Simulation summary

Crystal & Symmetry & Case & Theory & Remark & q (only stable state) [e] \\
\hline
zinc-blende SiGe & F-43m & B on Ge's site next to Sb on Si's site, an ordered alloy & DFT-HSE06 & shallow levels aren't counted & 0 \\
zinc-blende GaAs & F-43m & As on Ga's site next to S on As's site & DFT-HSE06 & shallow levels aren't counted & 1 \\